First-principles data

PET-OMAD-S (machine-learned potential) run on HfZrN2 [P4/mmm] finished: unit cell volume = 46.26 Å³, number of atoms in the cell = 4, volume per atom = 11.57 Å³
GGA-PBEsol run on CeAlSi [I41md] finished: cell volume V (Z = 4) = 249.9 Å³
r²SCAN run on MgLi6Zn [P4/mmm] finished: cell volume V = 143.5 Å³, number of formula units Z = 1, volume per atom = 17.93 Å³
r²SCAN run on BaSn2O3 [Imma] finished: cell volume = 516.0 Å³, number of atoms in the cell = 24, volume per atom = 21.50 Å³
GGA-PBE run on LiNCO [Cm] finished: unit cell volume (Z = 2) = 90.34 Å³
PET-OMat-S (machine-learned potential) run on BaSrMg10Ni4 [C2/m] finished: unit cell volume = 711.5 Å³, number of formula units Z = 2, volume per atom = 22.24 Å³
SevenNet-0 (machine-learned potential) run on KIn3I4 [Cmmm] finished: volume of the conventional unit cell = 745.3 Å³, number of formula units Z = 2
r²SCAN run on Ti6RuTeSe [P-62c] finished: cell volume V (Z = 2) = 305.5 Å³
HSE06+D3 run on Pb2Bi2SnTe2Se2S2 [R-3m] finished: cell volume V (hexagonal axes, 33 atoms) = 918.7 Å³
r²SCAN run on PtNi2Al3 [P-3m1] finished: cell volume V (12 atoms) = 152.4 Å³
GGA-PBEsol run on Hf4BN2 [Cmcm] finished: volume of the conventional unit cell (Z = 4) = 373.5 Å³
MACE-MPA-0 (machine-learned potential) run on Sr2CuO2Cl2 [I4/mmm] finished: conventional cell volume (14 atoms) = 257.8 Å³
r²SCAN run on K5PS4Cl2 [Amm2] finished: unit-cell volume (Z = 2) = 736.6 Å³
WC run on Ba2MgS2Br2 [I4/mmm] finished: unit-cell volume = 401.8 Å³, number of atoms in the cell = 14
GGA-PBEsol run on Ta2Ir5Rh [Amm2] finished: unit cell volume = 233.5 Å³, number of formula units Z = 2
GFN1-xTB (tight binding) run on Si2CGe [Pmn21] finished: unit cell volume = 129.2 Å³, number of atoms in the cell = 8